Calculated properties

According to r²SCAN, barium metatantalate (P-31m, #162) has a cell volume (Z = 1) of 140.8 Å³. At the r2SCANh level, AgIn8GaAl6O24 (P3m1) shows a unit cell volume of 444.0 Å³ and a number of atoms in the cell of 40. At the r²SCAN level, lithium barium gallium telluride (Li3BaGaTe4) (P-43m, #215) shows a unit cell volume (9 atoms) of 301.8 Å³. According to GGA-PBEsol, gallium aluminum nitride (GaAl3N4) (Pm, #6) has a unit cell volume of 85.51 Å³ and a number of formula units Z of 1. According to r²SCAN, CdZn3Se2STe (Cm, #8) has a cell volume V of 395.7 Å³ and a number of formula units Z of 2. At the GGA-PBE level, strontium zirconium telluride (SrZrTe3) (P63/mmc, #194) shows a unit cell volume of 337.4 Å³ and a number of atoms in the cell of 10. According to HSE, BaZnTe2O7 (Ama2, #40) has a volume of the unit cell (Z = 4) of 629.9 Å³. According to optB88-vdW, HfW2Ge3Si3 (I4mm, #107) has a unit cell volume of 280.0 Å³ and a number of formula units Z of 2. According to rVV10, Mo2SSe3 (P-1, #2) has a conventional cell volume of 256.5 Å³, a number of formula units Z of 2 and a volume per atom of 21.37 Å³. At the PET-OMat-S (machine-learned potential) level, ordered ZnSn0.5Si0.5N2 (Pc, #7) shows a cell volume V of 194.7 Å³ and a number of atoms in the cell of 16. At the revPBE+D3 level, C40 vanadium disilicide (P6422, #181) shows a cell volume V of 107.4 Å³ and a number of formula units Z of 3. At the r2SCAN+rVV10 level, Ag8Hg3Ge4OsTe8S8 (C2, #5) shows a unit-cell volume of 1684 Å³ and a number of formula units Z of 2.